First-principles data

DFT-HSE06 gives HfZr2C2 (space group C2/m) a unit cell volume of 153.1 Å³ and a number of formula units Z of 2.

vdW-DF3-opt1 gives HfZrSnS6 (space group Cm) a conventional cell volume (18 atoms) of 404.6 Å³.

DFT-PBEsol predicts that Co2PtNi2 (space group R3m) has a volume of the conventional unit cell (hexagonal axes) of 174.5 Å³ and a number of atoms in the cell of 15.

PET-OMat-S (machine-learned potential) predicts that Cd3Mg3S2Se4 (space group P-3m1) has a unit cell volume of 256.4 Å³ and a number of formula units Z of 1.